Calculations on YBiO4 [P2/c] with HSE06 (remark: doubtful: this method may have relaxed the cell to another structure than the given one) yield a unit cell volume (12 atoms) of 155.8 Å³.
With rev-vdW-DF2, we obtain for 1T-HfS2 a unit cell volume of 66.11 Å³ and a number of formula units Z of 1.
With PBEsol, we obtain for K2TeCl6 [Fm-3m] a unit cell volume of 1034 Å³ and a number of formula units Z of 4.
Calculations on tetragonal Na2HgSiSe4 [I-42m] with r²SCAN yield a unit cell volume (Z = 2) of 387.9 Å³.
With rev-vdW-DF2, we obtain for tetragonal HfAu2 [I4/mmm] a unit cell volume (Z = 2) of 109.9 Å³.
With r²SCAN, we obtain for monoclinic Sc2Ni2Ge [C2/c] a unit cell volume of 311.8 Å³, a number of formula units Z of 4 and a volume per atom of 15.59 Å³.
Calculations on rhombohedral Ir2Si3 [R-3c] with r²SCAN yield a unit cell volume (hexagonal axes, 30 atoms) of 496.8 Å³.
Calculations on tetragonal BaTiP2 [I-42d] with r²SCAN yield a unit cell volume of 445.4 Å³ and a number of formula units Z of 4.
Calculations on trigonal YScGaN3 [P3m1] with PBEsol yield a unit cell volume of 69.60 Å³ and a number of atoms in the cell of 6.
With r²SCAN, we obtain for monoclinic Sr3NiSn3 [C2/m] a unit cell volume of 836.9 Å³ and a number of atoms in the cell of 28.
With r²SCAN, we obtain for orthorhombic Y4Zn3Al [Pmmm] a unit cell volume (Z = 1) of 183.2 Å³ and a volume per atom of 22.90 Å³.
Calculations on Pt2ZrIn [Fm-3m] with r²SCAN yield a unit cell volume (Z = 4) of 289.3 Å³.
Calculations on monoclinic Rb2Fe(SO4)2·6H2O [P2_1/c] with r2SCAN+U yield a unit cell volume (Z = 2) of 689.4 Å³.
With r2SCAN+D3(BJ), we obtain for Sn3S4Se2 [C2/m] a unit cell volume of 436.3 Å³ and a number of atoms in the cell of 18.
Calculations on triclinic Pr17Dy6InO36 [P1] with r²SCAN yield a unit cell volume (Z = 1) of 1010 Å³ and a volume per atom of 16.83 Å³.
Calculations on MoSiC2 [P63mc] with PBEsol yield a unit cell volume of 91.86 Å³ and a number of formula units Z of 2.
Calculations on trigonal ScInN2 [P3m1] with PBEsol yield a unit cell volume of 59.13 Å³ and a number of formula units Z of 1.
With BEEF-vdW, we obtain for tetragonal Ca3AsBrCl2 [P4/mmm] a unit cell volume of 203.9 Å³ and a number of atoms in the cell of 7.
With r2SCAN+U, we obtain for Sr3TiV2O9 [C2] a unit cell volume of 349.8 Å³, a number of atoms in the cell of 30 and a volume per atom of 11.66 Å³.
With r²SCAN, we obtain for monoclinic Lu5B9O21 [P2/c] a unit cell volume (70 atoms) of 637.7 Å³.
Calculations on DyMnO3 [P63cm] with r2SCAN+U yield a unit cell volume of 372.6 Å³ and a number of atoms in the cell of 30.
Calculations on RuNi2Ge4 [R-3m] with PBEsol yield a unit cell volume (hexagonal axes) of 310.8 Å³ and a number of atoms in the cell of 21.
Calculations on orthorhombic KV4O10 [Cmcm] with LAK yield a unit cell volume (Z = 4) of 802.2 Å³ and a volume per atom of 13.37 Å³.
Calculations on hexagonal Ta3SbS8 [P6_3mc] with r²SCAN yield a unit cell volume (Z = 2) of 540.5 Å³ and a volume per atom of 22.52 Å³.